Calculated properties

r²SCAN+rVV10 run on titanium nitride (100)/cubic zirconia(111) junction finished: minimum atom–atom distance between film and substrate = 1.98 Å, interface dipole Δ = -0.367 eV
r²SCAN+rVV10 run on tungsten disilicide (001)/LiTa₃O₈(010) junction finished: minimum atom–atom distance between film and substrate = 1.70 Å, interface dipole Δ = 0.16 eV